Calculated properties

HfTaVC2 in R3m / GGA-PBE / average DOS within approximately ±0.2 eV of the Fermi level 0.390 states/eV per atom
VNbTa₂O₁₀ in Pmm2, orthorhombic / GGA-PBE (remark: doubtful: it includes the strain energy of another functional's geometry) / heat of formation -2.58 eV atom⁻¹
Pb₂Tl₄TbK in I4/mmm, tetragonal / r²SCAN / volume per atom 28.8 Å3/atom
C₄N₅S₃Cl₃ in P2₁/m, monoclinic / r2SCAN+D4 / calculated band gap Eg 1.70 eV
SrCaTiO4 in I4mm / MACE-MPA-0 (machine-learned potential) / min. optical phonon freq. at Γ (imag. as negative) -29.43 cm^-1
MoHfB₄ in P6/mmm, hexagonal / r²SCAN / heat of formation -0.67 eV atom⁻¹
Pd₃Ca₂Ge in R-3m, rhombohedral / r²SCAN / theoretical density 6.99 g/cm^3 / decomposition energy ΔEd (compound minus competing phases) -17 meV/atom / E_coh 4.20 eV atom⁻¹ / density of states at the Fermi level 0.27 per eV per atom
MoTiSi in P3m1, trigonal / GGA-PBEsol / elastic modulus C44 48.63 GPa / ħω_p (directional average) 3.827 eV / intraband plasma frequency ωp (E ∥ ab) 3.809 eV / intraband plasma frequency ωp (E ∥ c) 3.862 eV / ρ × λ (directional average) 14.46 10⁻¹⁶ Ω m² / bulk resistivity × MFP, basal plane 12.85 10⁻¹⁶ Ω m²
Li3PS4 in Pnma / r²SCAN / net magnetization 0.00 Bohr magnetons per atom
lutetium cobaltite perovskite / GGA-PBE / net magnetization 0.00 Bohr magnetons per atom
LuCuS2 in P3m1 / r²SCAN / ion-clamped dielectric constant (r²SCAN) 7.68
K₈B₂O₈ in C2/m, monoclinic / HSE / calculated lowest direct bandgap 3.77 eV
Na₂SbBr₄ in I4/mmm, tetragonal / GGA-PBE / heat of formation -1.05 eV atom⁻¹
AlCuAu₂ in I-4m2, tetragonal / GGA-PBEsol / min. optical phonon freq. at Γ (imag. as negative) 82.93 cm^-1 / e-ph resistivity at 300 K (I ∥ ab) 9.639 micro-ohm cm / ρc (phonon-limited, 300 K) 14.82 micro-ohm cm / e-ph coupling constant 0.395 / electronic MFP λe (T = 300 K) 11.90 nm
Cu3Al3Ge8Se14 in C2 / r²SCAN / volume per atom 23.6 Å3/atom
rock-salt barium sulphide in Fm-3m, cubic / DD-r2SCANH with spin-orbit coupling / DD-r²SCANH direct–fundamental gap difference Eg,dir − Eg 0.10 eV